Computed values

| Formula | Symmetry | measured | Method | Result |
|---|---|---|---|---|
| Mg3IrAg | Cmcm | - | r2SCAN | energy above hull 47 meV/atom; cohesive energy 3.28 eV/atom; states at Fermi level 0.34 per eV per atom; unenhanced Sommerfeld coefficient 4.05 mJ/(mol K²); density 7.25 g/cm³; formation energy with spin-orbit coupling -0.246 eV/atom |
| Sc₅Cu₄Ga | P4/mmm | - | r2SCAN | energy above hull 10 meV/atom; cohesive energy 4.21 eV/atom; states at Fermi level 0.67 per eV per atom; unenhanced Sommerfeld coefficient 15.7 mJ/(mol K²); density 5.27 g/cm³ |
| Nb5Si3 | I4/mcm | density 7.13 g/cm³ (α, X-ray) | r2SCAN | energy above hull 44 meV/atom; cohesive energy 6.46 eV/atom; states at Fermi level 0.47 per eV per atom; unenhanced Sommerfeld coefficient 8.80 mJ/(mol K²); density 7.13 g/cm³ |
| Sr₃AuSn₃ | C2/m | - | r2SCAN | energy above hull 12 meV/atom; cohesive energy 3.45 eV/atom; states at Fermi level 0.28 per eV per atom; unenhanced Sommerfeld coefficient 4.55 mJ/(mol K²); density 6.21 g/cm³; formation energy with spin-orbit coupling -0.797 eV/atom |
| Sr3Fe2ZrO9 | P-3m1 | - | r²SCAN+U | energy above hull 29 meV/atom; states at Fermi level 0.06 per eV per atom; unenhanced Sommerfeld coefficient 2.0 mJ/(mol K²); density 5.50 g/cm³ |
| Sc3ZrAl2 | P4/mmm | - | r2SCAN | energy above hull 64 meV/atom; cohesive energy 4.48 eV/atom; states at Fermi level 0.66 per eV per atom; unenhanced Sommerfeld coefficient 9.24 mJ/(mol K²); density 3.72 g/cm³ |
| CrPd14Au | P4/mmm | - | r2SCAN | energy above hull 7 meV/atom; cohesive energy 4.07 eV/atom; states at Fermi level 1.39 per eV per atom; unenhanced Sommerfeld coefficient 52.3 mJ/(mol K²); density 11.99 g/cm³; formation energy with spin-orbit coupling -0.053 eV/atom |
| Sr₄CuRh₂O₉ | C2 | - | r²SCAN+U | energy above hull 0.0 meV/atom; states at Fermi level 0.27 per eV per atom; unenhanced Sommerfeld coefficient 10.2 mJ/(mol K²); density 5.85 g/cm³ |
| La₂Rh₃PdGe₄ | P-4m2 | - | r2SCAN | energy above hull 35 meV/atom; cohesive energy 5.29 eV/atom; states at Fermi level 0.67 per eV per atom; unenhanced Sommerfeld coefficient 15.7 mJ/(mol K²); density 8.67 g/cm³ |
| Mg2MnRh5B2 | P4/mbm | - | r2SCAN | energy above hull 0.0 meV/atom; cohesive energy 5.21 eV/atom; states at Fermi level 0.35 per eV per atom; unenhanced Sommerfeld coefficient 8.2 mJ/(mol K²); density 8.28 g/cm³ |
| Mn₃Pt₁₂Si | P4/mmm | - | r2SCAN | energy above hull 71 meV/atom; cohesive energy 5.62 eV/atom; states at Fermi level 0.70 per eV per atom; unenhanced Sommerfeld coefficient 26.2 mJ/(mol K²); density 17.7 g/cm³; formation energy with spin-orbit coupling -0.442 eV/atom |
| Cs₂AgEuCl₆ | Fm-3m | - | r²SCAN+rVV10 | energy above hull 0.0 meV/atom; cohesive energy 3.59 eV/atom; states at Fermi level 0.36 per eV per atom; unenhanced Sommerfeld coefficient 8.6 mJ/(mol K²); density 4.02 g/cm³ |